A (10-10)-oriented surface of hexagonal Au2CdBi (space group P-6m2, #187) was studied in the study of adsorption in BEEF-vdW (on RPBE's structures), where its BEEF-vdW ensemble uncertainty in the H adsorption energy equals 0.10 eV, its Bayesian error estimate for the CO adsorption energy (BEEF-vdW) equals 0.07 eV and its standard deviation of E_ads(H) − E_ads(CO) over the BEEF-vdW ensemble equals 0.08 eV.